DFT results

At the DFT (r2SCAN) level, orthorhombic Sc$_3$Te (Cmcm, No. 63) shows a cell volume of 380.8 Å³ and a number of atoms in the cell of 16. At the optB88-vdW level, NiRh2S4 (Fd-3m) shows a unit cell volume (56 atoms) of 938.0 Å³. At the DFT (PBEsol) level, NiCu2AuSn2 (I4mm) shows a unit-cell volume (Z = 2) of 193.3 Å³. According to r2SCAN+U, orthorhombic CoO$_4$SnZn (Imma, No. 74) has a unit cell volume of 324.2 Å³, a number of atoms in the cell of 28 and a volume per atom of 11.58 Å³. At the DFT (r2SCAN) level, tetragonal GaOs$_4$ (I4/m, No. 87) shows a conventional cell volume (10 atoms) of 141.4 Å³ and a volume per atom of 14.14 Å³. At the AM05 level, orthorhombic GeNi$_2$ (Pmmn, No. 59) shows a unit-cell volume (6 atoms) of 69.54 Å³ and a volume per atom of 11.59 Å³. At the DFT (PBE) level, orthorhombic B$_4$Os$_2$Ta$_3$Y (Pmmm, No. 47) shows a unit-cell volume (10 atoms) of 129.1 Å³. At the PET-OMat-S (machine-learned potential) level, InBAl3Sb5 (Imm2) shows a unit cell volume (20 atoms) of 576.2 Å³. At the r2SCAN+rVV10 level, hexagonal GaO$_3$Sc (P6$_3$cm, No. 185) shows a cell volume (30 atoms) of 323.7 Å³. According to DFT (r2SCAN), tetragonal AgCeSb$_2$ (P4/nmm, No. 129) has a volume of the unit cell (8 atoms) of 208.6 Å³. At the EAM (force field) level, tetragonal AuCu$_5$Pt$_4$ (P4/mmm, No. 123) shows a unit-cell volume (Z = 1) of 131.1 Å³. According to DFT (r2SCAN), CsCl-type MoTa has a unit cell volume of 33.22 Å³, a number of atoms in the cell of 2 and a volume per atom of 16.61 Å³.